First-principles data

crystal	symmetry	method	result
orthorhombic WTiMo2Te8	#25	r²SCAN+rVV10	conventional cell volume 312.5 Å³; number of formula units Z 1; volume per atom 26.04 Å³
TiNiGe2	Pmn21	MACE-MPA-0 (machine-learned potential)	conventional cell volume (8 atoms) 118.8 Å³
CuNiO2	I4122	MACE-MPA-0 (machine-learned potential)	conventional cell volume 176.0 Å³; number of atoms in the cell 16
C<sub>14</sub>H<sub>12</sub>IN<sub>3</sub>O<sub>6</sub>	P-1, #2	r²SCAN+rVV10	conventional cell volume 761.8 Å³; number of formula units Z 2; volume per atom 10.58 Å³
Fe<sub>6</sub>InGaB	P-6, #174	PET-OMat-S (machine-learned potential)	conventional cell volume (Z = 1) 112.1 Å³; volume per atom 12.46 Å³
YbTe<sub>2</sub>	P4/nmm, #129	r²SCAN+rVV10	conventional cell volume 173.9 Å³; number of atoms in the cell 6
Ga<sub>5</sub>NSb<sub>4</sub>	Imm2, #44	MACE-MPA-0 (machine-learned potential)	conventional cell volume (20 atoms) 510.4 Å³
CaPdPtGe<sub>2</sub>	I-4m2, #119	HSE06	conventional cell volume 188.8 Å³; number of atoms in the cell 10